{"formula": "La2CuGe3", "sg": "Fmmm", "xc": "r2SCAN", "ΔHf [eV per atom]": -0.82}
{"formula": "La5Si2Bi2", "sg": "Cmce", "case": "(110) surface, ending in half a plane of La over La and Si", "xc": "r²SCAN+rVV10", "perpendicular relaxation of the outermost lanthanum atoms away from the slab's central plane [Å]": -0.04}
{"formula": "TaAg3F8", "sg": "I422", "xc": "r2SCAN", "ΔHf [eV per atom]": -2.36}
{"formula": "Ga2Pd4Sr3", "sg": "C2/m", "xc": "r2SCAN", "ΔHf [eV per atom]": -0.72}